Simulation summary

MgCdZn2S4 [P3m1] by SevenNet-l3i5 (machine-learned potential) → cell volume V 179.2 Å³, number of formula units Z 1, volume per atom 22.40 Å³
NaCrTc2O6 [R3, #146] by r2SCAN+U → unit cell volume (hexagonal axes, Z = 3) 326.1 Å³, volume per atom 10.87 Å³
HfZr4C4 [I4/m, #87] by r2SCAN → unit cell volume 260.3 Å³, number of atoms in the cell 18
CsTlSe [F-43m, #216] by HSE06 → unit cell volume 2572 Å³, number of formula units Z 16, volume per atom 53.58 Å³
GdPtAl4Ge2 [C2/m, #12] by PBEsol → cell volume (Z = 2) 308.9 Å³, volume per atom 19.31 Å³
ordered Ge0.5Si0.5O2 [P-421m, #113] by r2SCAN → unit-cell volume (24 atoms) 368.2 Å³
Mg3B2S6 [Pnnm] by PBE → cell volume 408.5 Å³, number of atoms in the cell 22
Ti4N2O5 [I4cm, #108] by r2SCAN → conventional cell volume 857.2 Å³, number of atoms in the cell 88, volume per atom 9.741 Å³
ordered In1.5Ga0.5O3 [R3, #146] by PBE → cell volume (hexagonal axes) 369.4 Å³, number of atoms in the cell 30, volume per atom 12.31 Å³
Na2RuBr6 [R-3, #148] by r2SCAN+rVV10 → unit cell volume (hexagonal axes) 741.9 Å³, number of formula units Z 3, volume per atom 27.48 Å³
HfWO4 [P4/mmm, #123] by PBE → cell volume 63.07 Å³, number of formula units Z 1
PdSn2 [I41/acd, #142] by r2SCAN → unit cell volume 1048 Å³, number of atoms in the cell 48, volume per atom 21.83 Å³
stannite Ag2ZnSiSe4 [I-42m] by PBEsol → unit cell volume 376.4 Å³, number of atoms in the cell 16
Nb3Mo3C4 [P4mm] by PET-OMAD-S (machine-learned potential) → volume of the unit cell 119.8 Å³, number of atoms in the cell 10, volume per atom 11.98 Å³
MnCo2As2 [P21/m, #11] by r2SCAN+rVV10 → volume of the conventional unit cell 136.3 Å³, number of formula units Z 2
CaMn3GaAl7Te16 [P1, #1] by r2SCAN → unit cell volume (28 atoms) 917.6 Å³
Os3Al [Fm-3m, #225] by TM → conventional cell volume (16 atoms) 223.2 Å³
TaPt [Pmma] by SG4 → unit cell volume 63.78 Å³, number of atoms in the cell 4
MnNi5O8 [F-43m] by PBE+U → unit cell volume (56 atoms) 579.0 Å³
SrPbF4 [P4/nmm, #129] by rev-vdW-DF2 → cell volume (12 atoms) 197.5 Å³
SiGe [Pm] by PET-OMAD-S (machine-learned potential) → cell volume (16 atoms) 339.6 Å³
Ba2Si [Pnma] by r2SCAN → cell volume V 463.6 Å³, number of formula units Z 4
PtSbSe [P213, #198] by PET-OMAD-S (machine-learned potential) → cell volume (Z = 4) 254.0 Å³
CdAs2 [P41212, #92] by r2SCAN → unit-cell volume 658.8 Å³, number of formula units Z 8
CdInSbTe [R3m, #160] by SG4 → unit cell volume (hexagonal axes, Z = 3) 413.2 Å³, volume per atom 34.43 Å³
CdScAlS2Te2 [C2, #5] by PET-OMat-S (machine-learned potential) → cell volume V 429.2 Å³, number of atoms in the cell 14, volume per atom 30.66 Å³
Y2NiZn [P21/m, #11] by r2SCAN → unit-cell volume 172.6 Å³, number of formula units Z 2, volume per atom 21.57 Å³
SrNb2Ir2 [I4/mmm, #139] by r2SCAN+SOC → unit cell volume (10 atoms) 212.5 Å³
CsCdI2Br [Fmmm] by PBEsol → volume of the conventional unit cell 1510 Å³, number of formula units Z 8
InGa4P3As2 [Imm2, #44] by PBEsol → cell volume 442.1 Å³, number of formula units Z 2
Pb3Si3N8 [P-6, #174] by MACE-MPA-0+D3(BJ) (machine-learned potential) → cell volume (Z = 1) 192.5 Å³
BaMgSe2O8 [R-3, #148] by PBEsol → unit cell volume (hexagonal axes, 36 atoms) 491.0 Å³